| compound | symmetry | theory | remark | −ΔE$_{rxn}$ for H$_{2}$ uptake [eV per molecule] |
|---|---|---|---|---|
| Sc-Ni-Bi compound Sc$_{5}$Ni$_{2}$Bi | I4/mcm | r²SCAN | the crystal is unstable | 2.27 |